Computed values

Within DFT (r2SCAN), Sc3AlN4 in Cmmm is found to have a lowest optical phonon frequency at Γ (imaginary shown as negative) of 182.4 cm^-1, an α_V/3 (300 K) of 8.560 ×10⁻⁶ K⁻¹, an average Grüneisen parameter at 300 K of 1.988, a heat capacity at constant pressure (300 K) of 150.00 J/(mol K) and an entropy at 298.15 K of 118.96 J/(mol K).
B5N3As2 in Imm2, orthorhombic was studied in PET-OMAD-S (machine-learned potential), where its lowest optical phonon frequency at Γ (imaginary shown as negative) equals 178.0 cm^-1, its α_V/3 (300 K) equals 4.834 ×10⁻⁶ K⁻¹, its average Grüneisen parameter at 300 K equals 1.211, its heat capacity at constant pressure (300 K) equals 135.2 J/(mol K) and its entropy at 298.15 K equals 93.07 J/(mol K).
Within DFT (r2SCAN), B11 TiAu is found to have a lowest optical phonon frequency at Γ (imaginary shown as negative) of 100.4 cm^-1, an α_V/3 (300 K) of 9.855 ×10⁻⁶ K⁻¹, an average Grüneisen parameter at 300 K of 1.963, a heat capacity at constant pressure (300 K) of 48.50 J/(mol K) and an entropy at 298.15 K of 71.12 J/(mol K).
Within DFT (r2SCAN), TiRhBi in F-43m is found to have a lowest optical phonon frequency at Γ (imaginary shown as negative) of 179.1 cm^-1, an α_V/3 (300 K) of 8.199 ×10⁻⁶ K⁻¹, an average Grüneisen parameter at 300 K of 1.752, a heat capacity at constant pressure (300 K) of 71.61 J/(mol K) and an entropy at 298.15 K of 103.32 J/(mol K).
Within DFT (PBEsol), BSi2Sb in I-42d, tetragonal is found to have a lowest optical phonon frequency at Γ (imaginary shown as negative) of 103.1 cm^-1, an α_V/3 (300 K) of 3.438 ×10⁻⁶ K⁻¹, an average Grüneisen parameter at 300 K of 0.562, a heat capacity at constant pressure (300 K) of 78.40 J/(mol K) and an entropy at 298.15 K of 84.88 J/(mol K).
Within DFT (r2SCAN), Ti2NbN3 in I4/mmm, tetragonal is found to have a lowest optical phonon frequency at Γ (imaginary shown as negative) of 135.4 cm^-1, an α_V/3 (300 K) of 7.903 ×10⁻⁶ K⁻¹, an average Grüneisen parameter at 300 K of 2.221, a heat capacity at constant pressure (300 K) of 118.80 J/(mol K) and an entropy at 298.15 K of 115.20 J/(mol K).
MgCd4S5 in I-4m2 was studied in DFT (r2SCAN), where its lowest optical phonon frequency at Γ (imaginary shown as negative) equals 43.02 cm^-1, its α_V/3 (300 K) equals 3.581 ×10⁻⁶ K⁻¹, its average Grüneisen parameter at 300 K equals 0.428, its heat capacity at constant pressure (300 K) equals 229.3 J/(mol K) and its entropy at 298.15 K equals 347.3 J/(mol K).
Within DFT (r2SCAN), IrSbAs in P2_1/c, monoclinic is found to have a lowest optical phonon frequency at Γ (imaginary shown as negative) of 90.73 cm^-1, an α_V/3 (300 K) of 6.060 ×10⁻⁶ K⁻¹, an average Grüneisen parameter at 300 K of 1.400, a heat capacity at constant pressure (300 K) of 70.62 J/(mol K) and an entropy at 298.15 K of 93.42 J/(mol K).